First-principles data

compound & symmetry & system & functional & surface electron affinity [eV] \\
\hline
C$_{36}$H$_{34}$N$_2$NiO$_6$ & P$\bar{1}$ & (01$\bar{1}$) facet, terminated by H over H (out of C$_2$OH), H, CH, H, H (out of CH$_2$), C$_2$H (out of C$_3$H$_2$), C (out of CN), N (out of CN), CH (out of C$_3$H$_2$), CH (out of CH$_2$), H, C, C$_2$O (out of C$_2$OH) and 3 H, from the bulk band edges & r²SCAN+rVV10 & 2.70 \\